Computed values

rev-vdW-DF2 gives As6GaIn5 (#157) a unit cell volume (Z = 1) of 336.7 Å³.